Computed values

At the r2SCAN with HSE06 band edges level, Mn on Cu's site in BaCuSF in P4/nmm shows a zero-phonon energy for hole capture at a centre of charge 0 of 2.16 eV, a structural relaxation energy after a defect of charge 0 captures a hole of 0.40 eV, a mean energy of the phonons coupled to hole capture by a centre of charge 0 of 26 meV, a HR factor S, lower limit (h⁺ capture, charge state 0) of 15.0 and a luminescence band maximum for radiative capture of a hole by the defect with charge 0 of 1.76 eV.